Crystal	Symmetry	Functional	Volume [Å³/atom]
YAg2Ga2	#139	mBEEF	19.6